DFT results

At the r2SCAN level, CuScS<sub>2</sub> (copper scandium sulfide) [P3m1] shows a B<sub>0</sub> of 91 GPa.
According to r2SCAN, BaRhIrSi<sub>2</sub> (barium rhodium iridium silicide) [I-4m2] has a B<sub>0</sub> of 80 GPa.
At the r2SCAN level, intermetallic Fe<sub>2</sub>Pt<sub>2</sub>Cu<sub>3</sub> [C2/m] shows a B<sub>0</sub> of 187 GPa.
According to r2SCAN, La<sub>2</sub>Pd<sub>4</sub>Ga<sub>3</sub>Si (lanthanum palladium gallium silicide) [P-4m2] has a B<sub>0</sub> of 111 GPa.